Calculations on Cs2SnAs2Te6 (P-3) with r2SCAN+rVV10 yield an E above hull of 49 meV per atom, an atomization energy per atom of 2.83 eV/atom, a density of 5.01 g/cm3 and an energy of formation including the spin-orbit interaction of -0.451 eV/atom.
With DFT (r2SCAN), we obtain for MgCd2S3 (No. 71) (sheared by +1.5% between the [010] and [001] axes) a mean NN distance of 2.661 angstrom, a min. Mg–1NN distance of 2.632 angstrom and a longest Mg bond length in the first coordination shell of 2.692 angstrom.
With rev-vdW-DF2, we obtain for As2Se2S (No. 12) a formation energy from the elements of -0.12 eV/atom.
Calculations on Ba2Sr2TiCoO8 (No. 38) with PET-OMat-S (machine-learned potential) yield a V/N of 14.4 Å³/atom.
Calculations on a (010)-oriented surface of Hf4O (No. 43) (film thickness 13.9 Å) with r2SCAN+rVV10 yield a computed bandgap energy of 0.00 eV.
With r2SCAN+U, we obtain for Cs2NiCo3F12 (No. 12) a m_e*[010] of 3.0 mₑ.
Calculations on FrK4Br5 (No. 71) with r2SCAN+rVV10 yield an E above hull of 35 meV per atom, a density of 3.38 g/cm3 and an energy of formation including the spin-orbit interaction of -1.945 eV/atom.
With DFT (r2SCAN), we obtain for SrRh2Ga2 (No. 139) a plasma frequency ω_p of 2.53 eV, a r.m.s. Fermi speed of 4.33 ×10⁵ m/s, a ρλ of 37.3 ×10⁻¹⁶ Ω m², a minimum unscreened plasma frequency of 2.50 eV, a highest plasma frequency ω_p in any direction of 2.58 eV and a product of resistivity and electron mean free path along the most favourable axis of 33.0 ×10⁻¹⁶ Ω m².
With DFT (r2SCAN), we obtain for CuGaAl (No. 129) a formation energy from the elements of -0.15 eV/atom.
Calculations on the 121Sb Mössbauer spectrum of Zr6AgSb2 (No. 189) with DFT (r2SCAN) yield a chemical isomer shift of antimony with respect to InSb of 2.15 mm/s, an e²qQ for Sb of -1.64 mm/s, a principal EFG component V_zz at the Sb site of 3.75 ×10²¹ V/m² and an EFG asymmetry parameter η at the Sb site of 0.00.
With r2SCAN with HSE06 band edges, we obtain for Co on Si's site in 6H-SiC (P63mc) (site 2b at 1/3 2/3 0.17) a trap level E_t − E_v (+/0) of 1.34 eV, a donor ionization energy (+/0) of 1.57 eV, an acceptor ionization energy (0/−) of 1.81 eV, a trap depth E_c − E_t (0/−) of 1.11 eV, a trap level E_t − E_v (−/2−) of 2.28 eV and a trap depth E_c − E_t (−/2−) of 0.63 eV.
With r2SCAN-L, we obtain for AgTi5 (No. 187) an electronic density of states near the Fermi level (within about 0.2 eV) of 1.079 states/eV per atom.
With DFT (r2SCAN), we obtain for HfIrPdGa (No. 119) a 4s-projected electron count per Ga site in the occupied bands of 1.1, a band center ε_4s − E_F of occupied Ga states of -7.59 eV, a 4p-projected electron count per Ga site in the occupied bands of 2.4 and a band center ε_4p − E_F of occupied Ga states of -4.00 eV.
Calculations on Ti2Ir6B (No. 123) with DFT (r2SCAN) yield a principal EFG component V_zz at the Ti site of -0.14 ×10²¹ V/m², an EFG asymmetry parameter η at the Ti site of 0.00, an absolute value of the nuclear quadrupole coupling constant of titanium of 0.813 MHz, a position of the highest-frequency peak in the titanium NQR spectrum of 0.174 MHz and a principal EFG component V_zz at the B site of 0.00 ×10²¹ V/m².
With r2SCAN+rVV10, we obtain for Cs3Pb2I5Br2 (No. 139) a minimum Pb–Br interatomic distance of 2.91 angstrom, a minimum Pb–I interatomic distance of 3.14 angstrom, a minimum Cs–Br interatomic distance of 3.50 angstrom and a minimum Cs–I interatomic distance of 4.00 angstrom.
Calculations on electrons in TeSeO (No. 11) with r2SCAN+SOC yield a maximum PF/τ at 300 K with a Seebeck coefficient of at least 100 μV/K in magnitude of 11 ×10¹⁰ W/(m K² s) and a maximum PF/τ at 600 K with a Seebeck coefficient of at least 100 μV/K in magnitude of 38 ×10¹⁰ W/(m K² s).
With DFT (PBEsol), we obtain for MnTiN (No. 123) a formation energy from the elements of -1.22 eV/atom.
Calculations on CsAuC2 (P4/mmm) with DFT (r2SCAN) yield a formation energy from the elements of 0.06 eV/atom.
Experiment gives BaTiO3 (P4mm) a surface electron affinity of 3.82 eV. Calculations on a (110)-oriented surface of BTO (No. 20) (terminated by BaO (out of Ba2Ti2O2) over 2 O, BaTi2O (out of Ba2Ti2O2) and 4 O, from the bulk band edges) with hybrid DFT (HSE06) yield a surface electron affinity of 1.48 eV.
Calculations on a (111)-oriented surface of dysprosium antimonide (No. 225) (terminated by half a plane of Dy over Sb) with r2SCAN+rVV10 yield a WF of 2.36 eV.
With DFT (r2SCAN), we obtain for rock-salt lithium fluoride (for T = 300 K) a phonon frequency at 50% of cumulative κ_lat (grain size 100 nm) of 202 cm^-1 and a phonon frequency at 90% of cumulative κ_lat (grain size 100 nm) of 309 cm^-1.
Calculations on scheelite-type calcium molybdate (No. 88) (uniaxial strain ∥ [110]: +3%, transverse dimensions constant) with DFT (PBEsol) yield a frequency of the lowest Γ-point optical mode (negative values denote imaginary frequencies) of 108.9 cm^-1.
Calculations on La5Ge2Bi2 (Cmce) with r2SCAN+rVV10 yield a formation energy from the elements of -1.07 eV/atom.
With DFT (LDA), we obtain for iron(III) iodide (No. 12) a largest on-site spin moment of 3.275 Bohr magnetons.
With r2SCAN with HSE06 band edges, we obtain for S on the F site (S_F) in potassium hexafluoroarsenate (No. 166) (remark: further charges may be stable) an acceptor ionization energy (0/−) of 5.77 eV and a trap depth E_c − E_t (0/−) of 2.19 eV.
With r2SCAN+rVV10, we obtain for hexagonal Ru(0001)/cubic AlAs(110), fit 3 a minimum distance across the interface d_min of 2.39 angstrom and an interface dipole Δ of 0.914 eV.
With DFT (r2SCAN), we obtain for CaMg2(PO4)2 (No. 147) (for T = 600 K) a cutoff frequency for 90% of the phonon heat transport of 337 cm^-1.
With r2SCAN+U, we obtain for CuFeAlO4 (No. 4) (remark: without LO-TO splitting) an ω_max(Γ) of 745 cm^-1.
With DFT (PBEsol), we obtain for AgIn5 (P-62m) a frequency of the lowest Γ-point optical mode (negative values denote imaginary frequencies) of 32.25 cm^-1.
Calculations on MgCd2Hg2Se5 (No. 44) with hybrid DFT (HSE06) yield an E − E(I-4m2 ordering) of 0.418 meV per atom.
With DFT (r2SCAN), we obtain for LaPt4Sn (No. 216) a CIELAB lightness L* of 81, an a* value of -3, a color parameter b* of 1 and a C*_ab of 3.
Calculations on BaSrCu2S2F2 (P4mm) with DFT (r2SCAN) yield a vibrational contribution to the free energy at 50 K of 31 meV per atom, a vibrational contribution to the free energy at 100 K of 26 meV per atom, a vibrational contribution to the free energy at 200 K of 6 meV per atom, a vibrational contribution to the free energy at 298 K of -25 meV per atom, a vibrational contribution to the free energy at 600 K of -163 meV per atom and a vibrational contribution to the free energy at 1000 K of -406 meV per atom.